[r2SCAN] Mo₂Ta₅ (space group C2/m): number of electrons in occupied 5d states per Ta atom = 3.9, DOS-weighted average of E − E_F over occupied Ta 5d states = -1.96 eV, number of electrons in occupied 4d states per Mo atom = 5.4, DOS-weighted average of E − E_F over occupied Mo 4d states = -1.99 eV
[PBEsol] Pt6Si5 (space group P21/m): free-carrier plasma frequency = 3.0 eV, root-mean-square Fermi velocity = 0.65 ×10⁶ m/s, total density of states at E_F (spin up + spin down) = 0.13 per eV per atom, electron-phonon coupling parameter λ_ep = 0.31, transport electron-phonon coupling constant = 0.36, λ_tr-weighted median phonon energy = 8.1 meV
[r2SCAN] NiO₂Sr (space group C2/c): compression modulus = 71 GPa
[r2SCAN+rVV10] Rh(110) on a TbPO₄(100) substrate (remark: this method failed a lab check: work of separation): ideal work of separation (W_sep) = 1.01 J/m^2